ScPt2Cu (I4/mmm); r2SCAN meta-GGA; absorption cross section per unit volume of a small sphere in water from 400 to 700 nm: 12 μm²/μm³; absorption cross section per unit volume of a small sphere in water from 700 to 1350 nm: 4.0 μm²/μm³
Ge4 Li1 Ti1 Zr4 (No. 83); GGA-PBEsol; bulk modulus: 122 GPa
Co1 O5 Pd1 Sr2 (No. 36); r2SCAN+U; Co 3d orbital occupancy per atom: 7.2; cobalt 3d band centre (filled states only, valence band top at zero): -2.69 eV; Pd 4d orbital occupancy per atom: 8.0; palladium 4d band centre (filled states only, valence band top at zero): -4.11 eV; O 2p orbital occupancy per atom: 5.1; oxygen 2p band centre (filled states only, valence band top at zero): -2.79 eV
SrCu3Si (Imma); r2SCAN meta-GGA; optical reflectivity R at 450 nm: 52 %; optical reflectivity R at 550 nm: 57 %; optical reflectivity R at 633 nm: 60 %; optical reflectivity R at 650 nm: 61 %